Simulation summary

FeNaBr3 (Ama2, No. 40) / r2SCAN+U+rVV10 / net magnetic moment μ: 0.00 Bohr magnetons per atom
P42/mnm IrO2(100) on C2/c Lu2SiO5(20-1) / r2SCAN+rVV10 with HSE06 band edges (remark: this method failed a lab check: a barrier's change between two metals on one substrate) / n-type barrier height: 4.46 eV / p-type barrier height: 2.05 eV
PdCrHf2 (P4/mmm, No. 123) / r²SCAN / Cr quadrupolar coupling magnitude: 11.1 MHz / highest NQR transition frequency for Cr: 5.54 MHz / electric field gradient (EFG) Vzz at palladium nuclei: -7.97 ×10²¹ V/m² / quadrupole asymmetry parameter for palladium: 0.00 / Pd quadrupolar coupling magnitude: 127 MHz / highest NQR transition frequency for Pd: 38.2 MHz
iron mononitride (FeN) (F-43m, No. 216) / GW (G0W0@HSE06) / computed min. direct gap: 2.32 eV / computed electronic band gap Eg with SOC included: 1.43 eV / renormalisation factor Z at the valence-band maximum: 0.77 / Z_CBM: 0.73
Pb5S2Se3 (I4/mmm, No. 139), +3% biaxial strain in the (001) plane / HSE06 / computed Eg: 0.93 eV
Ru7Zr4P6 (Im-3m, No. 229) / r²SCAN / ⟨q_Bader⟩(Zr): 1.80 e / ⟨q_Bader⟩(Ru): -0.37 e / ⟨q_Bader⟩(P): -0.77 e
L12-ordered PtFe3(2 2 1) slab / r²SCAN / γ_surf: 2.14 J m-2
C13H11NO3S (P-1) / r2SCAN+rVV10 / electric field gradient (EFG) Vzz at nitrogen nuclei: -8.57 ×10²¹ V/m² / quadrupole asymmetry parameter for nitrogen: 0.43 / N quadrupolar coupling magnitude: 4.24 MHz / highest NQR transition frequency for N: 3.63 MHz / electric field gradient (EFG) Vzz at sulfur nuclei: 5.93 ×10²¹ V/m² / quadrupole asymmetry parameter for sulfur: 0.25